Calculated properties

compound, symmetry, theory, result
hexagonal TaAuCo, "P6_3/mmc, #194", optB88-vdW, volume of the unit cell (6 atoms) 92.06 Å³; volume per atom 15.34 Å³
Ga3AlN4, Cm, r²SCAN, volume of the unit cell 178.1 Å³; number of atoms in the cell 16; volume per atom 11.13 Å³
triclinic Bi4Ru6O19, "P1, #1", r²SCAN, volume of the unit cell (29 atoms) 362.2 Å³; volume per atom 12.49 Å³
ZnPb3Se4, Pm-3m, r²SCAN, volume of the unit cell (Z = 1) 217.6 Å³; volume per atom 27.20 Å³
ScFeP, P21/m, r²SCAN, volume of the unit cell 260.1 Å³; number of formula units Z 6
Cs2Se, Pnma, r2SCAN+rVV10, volume of the unit cell 512.9 Å³; number of formula units Z 4
rhombohedral sulfur, "R-3m, #166", LDA, volume of the unit cell (hexagonal axes) 48.62 Å³; number of atoms in the cell 3
orthorhombic ordered AlSb0.2As0.8, "Immm, #71", PBEsol, volume of the unit cell 380.6 Å³; number of atoms in the cell 20
orthorhombic B2AsSb, "Aem2, #39", MACE-MPA-0 (machine-learned potential), volume of the unit cell (Z = 8) 512.0 Å³; volume per atom 16.00 Å³
orthorhombic KLi3I4, "Pmn2_1, #31", r²SCAN, volume of the unit cell 614.9 Å³; number of formula units Z 2
monoclinic Pb3Si4C5Ge2, "Cm, #8", MACE-MPA-0 (machine-learned potential), volume of the unit cell (Z = 2) 472.2 Å³
tetragonal Ir3Ga, "P4/mmm, #123", PBEsol, volume of the unit cell (4 atoms) 56.04 Å³; volume per atom 14.01 Å³
rhombohedral La2I2Br, "R-3m, #166", r2SCAN+rVV10, volume of the unit cell (hexagonal axes) 535.9 Å³; number of atoms in the cell 15
bcc iron, -, EAM (force field), volume of the unit cell (2 atoms) 23.54 Å³
rhombohedral MgSc2GeO6, "R3, #146", SevenNet-0+D3(BJ) (machine-learned potential), volume of the unit cell (hexagonal axes) 321.2 Å³; number of atoms in the cell 30
InGa2AlP4, P3m1, GFN1-xTB (tight binding), volume of the unit cell 183.6 Å³; number of atoms in the cell 8; volume per atom 22.94 Å³
hexagonal Nb3AlC2, "P6_3/mmc, #194", PBEsol, volume of the unit cell (Z = 2) 158.4 Å³; volume per atom 13.20 Å³
monoclinic Ta3TiC2, "Pm, #6", PBEsol, volume of the unit cell (6 atoms) 80.25 Å³
InGa4As5, I-4, PBEsol, volume of the unit cell 473.8 Å³; number of formula units Z 2
tetragonal HfNbSi2As2, "P4mm, #99", HSE06, volume of the unit cell (6 atoms) 100.2 Å³
tetragonal YMnPt6, "P4/mmm, #123", r²SCAN, volume of the unit cell (8 atoms) 128.9 Å³
beta-cristobalite silica, "I-42d, #122", SevenNet-0+D3(BJ) (machine-learned potential), volume of the unit cell 177.5 Å³; number of formula units Z 4
trigonal WMo2, "P-3m1, #164", LDA, volume of the unit cell (Z = 1) 45.38 Å³
monoclinic Zr2PSeS, "P2/m, #10", optPBE-vdW, volume of the unit cell (Z = 2) 224.0 Å³